First-principles data

| Compound | Symmetry | System | Functional | Remark | Result |
|---|---|---|---|---|---|
| LaPd4B | #191 | - | DFT-r2SCAN | - | nearest neighbours (Pd–B) 2.18 Å; nearest neighbours (Pd–Pd) 2.74 Å; nearest neighbours (La–Pd) 3.12 Å |
| Sr2MgAg3In4 | #115 | - | DFT-r2SCAN | - | reflectance (450 nm) 48 %; reflectance (550 nm) 69 %; reflectance (633 nm) 76 %; reflectance (650 nm) 77 % |
| Ba2Ag4SnGe3 | #115 | - | DFT-r2SCAN | - | interband ε2 (0.5 eV) 50; interband ε2 (0.75 eV) 31; interband ε2 (1 eV) 32; interband ε2 (1.25 eV) 16; interband ε2 (1.5 eV) 9.8; interband ε2 (2 eV) 7.3 |
| TaTiSi4 | #22 | 1/1 superlattice | DFT-r2SCAN | - | theoretical band gap 0.0 eV |
| rock-salt ScP | - | - | DFT-r2SCAN | - | bulk modulus 103 GPa |
| NaNiUS3 | Cmcm | - | DFT-HSE06 | - | theoretical band gap 1.5 eV |
| Zr4NiP | #124 | - | DFT-r2SCAN | - | plasma energy (a) 2.5 eV; plasma energy (c) 3.1 eV |
| TiTaCoAl5 | #123 | - | DFT-PBEsol | not the ground state | magnetic moment 0.3 μB/atom |
| GaNbWO6 | #14 | - | DFT-r2SCAN | - | volume 11 Å³/atom |
| Y4Al2O9 | P21/c | Mg on Y's site, site 4e at 0.41 0.63 0.06 | r2SCAN with HSE06 band edges | further charges may be stable | unpaired electrons (charge +1) 0.00; unpaired electrons (charge 0) 1; unpaired electrons (charge -1) 0.00 |
| Co3OF5 | Cm | - | r2SCAN+U | - | Curie temperature 146 K; mean field temperature 349 K; Curie Weiss temperature -298 K; magnon bandwidth 73 meV |
| CaSb2Te4 | #166 | mobile holes (h⁺) | HSE06 + spin-orbit coupling | - | Seebeck coefficient at 300 K (doping 1e+18 per cm³) 349 μV/K; Seebeck coefficient at 300 K (doping 1e+19 per cm³) 184 μV/K; Seebeck coefficient at 300 K (doping 1e+20 per cm³) 82 μV/K |